Simulation summary

Pd3Se5Cl in No. 2 was studied in r²SCAN+rVV10, where its unit cell volume equals 395.6 Å³ and its number of atoms in the cell equals 18.
MgCdIn2 in P4/mmm was studied in r²SCAN+rVV10, where its unit cell volume equals 90.76 Å³ and its number of atoms in the cell equals 4.
Within PBE+D3(BJ), InSbSeTe2 in No. 12 is found to have a unit cell volume of 580.1 Å³ and a number of atoms in the cell of 20.
(H3O)4HfOsF12 in P-1 was studied in r²SCAN+rVV10, where its unit cell volume (30 atoms) equals 294.0 Å³.